{"formula": "a-Se-S-Te-As (31 at.% S, 15 at.% Te and 13 at.% As, balance Se)", "xc": "r2SCAN+rVV10", "remark": "a learned potential made the glass", "ε_static": 14.2}
{"formula": "Na3Li3TePo2", "sg": "Imm2", "xc": "PBEsol", "me* [m0]": 0.17}